Calculated properties

* Ni2PtCo in P4/mmm, tetragonal: DFT-PBEsol net spin moment 0.9 Bohr magnetons per atom
* UNi2Na2Se4 in P-1, triclinic: DFT-r2SCAN density of states at the Fermi energy including spin-orbit interaction 0.30 per eV per atom
* FeCoZn in P3m1: DFT-r2SCAN density of states within about 0.2 eV of the Fermi energy 0.784 states/eV per atom, DOS spin polarization near EF -63.37 %, maximum spin magnetic moment on a single atom 2.749 μ_B
* PtMnTi2Sb2 in R3m, rhombohedral: DFT-r2SCAN size of the spin moment per manganese atom with spin-orbit interaction included 2.47 μ_B, net spin moment μS from a spin-orbit calculation 0.99 μB per formula unit
* In2ZnMg6 in P-62m, hexagonal: DFT-r2SCAN elastic stiffness constant C11 79.2 GPa, elastic stiffness constant C12 35.4 GPa, elastic stiffness constant C13 37.8 GPa, elastic stiffness constant C33 53.4 GPa, elastic stiffness constant C44 17.5 GPa
* Bi2Ba2O2Te3 in C2/m, monoclinic: SevenNet-0 (machine-learned potential) max. Γ phonon freq. (computed cell) 472.9 1/cm
* Hf2Na5F13 in C2/m, monoclinic: DFT-r2SCAN K/G 2.17, longitudinal speed of sound 4.30 km s⁻¹, transverse acoustic velocity 2.30 km s⁻¹, vm 2.57 km s⁻¹, T_Debye 324 K, amorphous limit of the lattice thermal conductivity 0.89 W/m·K
* columbite-type magnesium metavanadate in Pbcn, orthorhombic, (100) face, O-terminated, with V beneath, from the bulk band edges: DFT-r2SCAN surface electron affinity (EA) 5.7 eV
* Zn2SrO3 in Immm, orthorhombic, hydrogen at an interstitial site, optimal growth conditions for forming the defect: r2SCAN with HSE06 band edges formation energy for EF in the middle of the band gap 0.43 eV
* SnCo13La6 in I4/mcm, tetragonal: DFT-r2SCAN calculated density 7.49 g/cc
* BiPt4Hf4Sb3 in Fmm2, orthorhombic: r2SCAN+rVV10 (remark: doubtful: it includes the strain energy of another functional's geometry) formation energy -0.7 eV atom⁻¹
* IrBaP in Cmce, orthorhombic, Ir-193 Mossbauer data: DFT-r2SCAN Ir isomer shift relative to Ir metal 0.47 mm/s
* ZnCuTe2 in I-42d, tetragonal: r2SCAN+rVV10 wavelength of the dip in R(λ) 620 nm, reflectance at the dip minimum 4 %
* AgCu3V4O12 in Im-3, (100) surface, ending in half a plane of V over 4 O: DFT-r2SCAN local moment on the vanadium atoms nearest the surface 0.04 μ_B
* anatase titanium(IV) oxide in I4_1/amd, tetragonal, complex of fluorine replacing oxygen and magnesium replacing titanium: DFT-HSE06 (remark: the host may rearrange around F_O–Mg_Ti(+1)) (+/-) CTL above the VBM 1.05 eV, (+/-) CTL below the CBM 2.59 eV
* In2Mg3 in R-3m, rhombohedral: DFT-r2SCAN lightness in the CIE L*a*b* color space 93, a* (CIELAB colour) 0.00, CIE b* -2, chroma in the CIE L*a*b* colour space 2